Compound & Space group & Theory & Mean atomic volume [A^3/atom] \\
\hline
AuBaNdSSe2 & Cmcm, no. 63 & r2SCAN+rVV10 & 26.3 \\